Simulation summary

- Mg₄Pt₂InGe (P6̄m2): r²SCAN energy above hull 31 meV/atom, cohesive energy 3.66 eV/atom, states at Fermi level 0.16 per eV per atom, unenhanced Sommerfeld coefficient 3.04 mJ/(mol K²), density 7.50 g/cm³, formation energy with spin-orbit coupling -0.588 eV/atom
- MgHfCo₂ (P4/mmm): r²SCAN energy above hull 66 meV/atom, cohesive energy 4.54 eV/atom, states at Fermi level 0.29 per eV per atom, unenhanced Sommerfeld coefficient 2.76 mJ/(mol K²), density 8.84 g/cm³, formation energy with spin-orbit coupling -0.164 eV/atom